Calculated properties

DFT (PBEsol) predicts that MgN$_{6}$ [No. 176] (wavelength: 800, thickness: 10) has a lowest principal plasma energy of 1.38 eV, an intermediate principal plasma energy normalized to the largest of 0.42, an energy width ΔE of the transparent range above the lowest plasmon resonance of 6.26 eV, an optical reflectivity at a wavelength of 800 nm of 54 %, a Q$_{LSP}$ (−ε′/ε″) at 800 nm of 0.82 and a CIE L* of 70.

DFT (PBE) gives Sr2VH6 [P-3m1] a magnetization M of 0.00 Bohr magnetons per atom.

r2SCAN+rVV10 gives BaBeTiO4 [P3] a crystal density of 4.47 g/cm^3 and a crystal binding energy relative to isolated atoms of 6.41 eV atom⁻¹.

rVV10 gives Sb substituting for Zn in ZnPtF6 [R-3] (1 in 4) (remark: doubtful) a total spin moment m$_{s}$ of the cell of 1 μ_B and a maximum spin magnetic moment on a single atom of 0.218 μ_B.